First-principles data

orthorhombic CaHg$_{2}$S$_{2}$Br$_{2}$ [I2$_{1}$2$_{1}$2$_{1}$, No. 24], temperature: 300 / Boltzmann equation in PET-MAD, on a structure that the potential relaxed and DFT didn't / MLIP-BTE fraction of phonon thermal conductivity arising from intermode tunneling at 300 K 14 % / four-phonon scattering fraction for heat-carrying phonons at 300 K (BTE, MLIP) 16 % / cutoff MFP giving half of the total lattice thermal conductivity at 300 K by the BTE with a machine-learned force field 11.8 nm